Calculated properties

Q: What does PBEsol+DMFT give for Ti3Sn [Pmmn]?
A: The electronic heat capacity coefficient γ is 15.212 mJ/(mol K²).

Q: What does DFT (r2SCAN) give for Pt2ZnAl [I4/mmm]?
A: The energy above hull is 27 meV/atom, the cohesive energy is 4.96 eV/atom, the states at Fermi level is 0.20 per eV per atom, the unenhanced Sommerfeld coefficient is 1.92 mJ/(mol K²), the density is 14.11 g/cm³ and the formation energy with spin-orbit coupling is -0.819 eV/atom.